First-principles data

## AlGaSb2 (I-42d)
r²SCAN+rVV10 results
temperature derivative of thermal pressure in the a direction at room temperature: 0.93 MPa/K
thermal pressure coefficient along the b axis at room temperature: 0.93 MPa/K
thermal pressure slope ∂P_th/∂T along c at room temperature: 0.91 MPa/K

## GeSiO4 (P3_121)
r2SCAN meta-GGA results
temperature derivative of thermal pressure in the a direction at room temperature: 1.0 MPa/K
thermal pressure coefficient along the b axis at room temperature: 1.0 MPa/K
thermal pressure slope ∂P_th/∂T along c at room temperature: 0.75 MPa/K